Computed values

- monoclinic GaInSeTe [Pm, no. 6]: PBE+D3(BJ) volume of the unit cell 235.6 Å³, number of formula units Z 2